First-principles data

[DFT (PBEsol)] BeCd2S3 [Cmc2_1]: min. optical phonon freq. at Γ (imag. as negative) = 53.01 cm⁻¹, mean electronic dielectric constant ε_∞ = 6.038, static refractive index n(0) averaged over directions = 2.457
[r2SCAN meta-GGA] Na3In(PO4)2 [C2/m]: C44 = 32.0 GPa, C55 = 48.5 GPa, C66 = 38.7 GPa, C15 = 5.4 GPa, C25 = 9.8 GPa, C35 = 6.3 GPa
[r2SCAN meta-GGA] Sr3CdIrO6 [R-3c], (12-32)-oriented surface: surface energy = 1.18 J m⁻²
[r2SCAN+rVV10] melt-quenched amorphous GeSbSe (atomic ratio Ge:Sb:Se = 25:38:37) (remark: a learned potential made the glass): mass per unit volume = 5.334 g cm⁻³, Young's modulus = 29.0 GPa, mean coordination = 2.97, mean bond length = 2.635 angstrom, per-atom formation energy = -0.0425 eV per atom